4H-silicon carbide / CHGNet 0.3.0+D3(BJ) (machine-learned potential) / cell volume (Z = 4) 82.09 Å³
Sr2GaAuN (space group P4/mmm) / LDA / unit cell volume (Z = 1) 105.6 Å³ / volume per atom 21.11 Å³
orthorhombic InGaSc6N8 (space group Fmm2) / GGA-PBE / volume of the conventional unit cell (64 atoms) 864.1 Å³
cubic Co2Pd3Zn8 (space group I-43m) / GGA-PBE / volume of the unit cell 729.6 Å³ / number of atoms in the cell 52 / volume per atom 14.03 Å³
triclinic Sr6Nb2O11 (space group P1) / r²SCAN+rVV10 / unit-cell volume 578.4 Å³ / number of formula units Z 2
pyrochlore Mn2Sc2O7 / r²SCAN / unit cell volume 878.2 Å³ / number of formula units Z 8
tetragonal W2Al (space group I4/mcm) / r²SCAN+rVV10 / unit cell volume (Z = 4) 181.1 Å³
cubic Li2ZnGe (space group F-43m) / HSE / cell volume (16 atoms) 229.1 Å³ / volume per atom 14.32 Å³
orthorhombic Sr2CeAu6Ge6 (space group Fmmm) / SevenNet-l3i5 (machine-learned potential) / conventional cell volume 1310 Å³ / number of formula units Z 4
tetragonal PdMn8 (space group I4/mmm) / PET-OMat-S (machine-learned potential) / cell volume 215.7 Å³ / number of formula units Z 2 / volume per atom 11.98 Å³
B2 YRh (space group Pm-3m) / rev-vdW-DF2 / volume of the unit cell 39.58 Å³ / number of formula units Z 1
rhombohedral LaZnPO (space group R-3m) / MACE-MPA-0 (machine-learned potential) / volume of the unit cell (hexagonal axes, Z = 6) 447.3 Å³
cubic MnFeNi4O8 (space group F-43m) / PBE+U / unit cell volume (Z = 4) 589.1 Å³ / volume per atom 10.52 Å³
cubic UCo4Sn (space group F-43m) / HSE / unit-cell volume (Z = 4) 321.7 Å³
tetragonal ZrPt2In5 (space group I4/mmm) / GGA-PBEsol / cell volume V 315.0 Å³ / number of formula units Z 2
rhombohedral AuIrS2 (space group R-3m) / r²SCAN / cell volume (hexagonal axes, 12 atoms) 231.4 Å³
orthorhombic Sc3Ru2CoGe3 (space group Amm2) / GGA-PBE / cell volume 289.6 Å³ / number of formula units Z 2
orthorhombic lead zirconate (space group Amm2) / GGA-PBE / cell volume 150.1 Å³ / number of atoms in the cell 10
ZrGa6 (space group Fm-3m) / PET-MAD-S 1.6 (machine-learned potential) / volume of the unit cell (28 atoms) 517.7 Å³ / volume per atom 18.49 Å³
cubic Sr4SiP4 (space group P-43n) / r²SCAN+rVV10 / unit-cell volume (72 atoms) 1910 Å³
tetragonal SnSi2P3 (space group P4/m) / r²SCAN / unit-cell volume 726.7 Å³ / number of atoms in the cell 24
Li2CdSiS2Te2 (space group C2) / GGA-PBEsol / unit cell volume (Z = 2) 390.6 Å³
tetragonal LaIr2Si2 (space group I4/mmm) / r²SCAN / unit cell volume (Z = 2) 176.8 Å³
tetragonal Tl2ZrCl5F (space group I4mm) / r²SCAN+rVV10 / unit-cell volume (18 atoms) 470.0 Å³